We ran HSE12 on cubic PdAl2 in Fm-3m and found that its unit cell volume is 205.0 Å³ and its number of atoms in the cell is 12.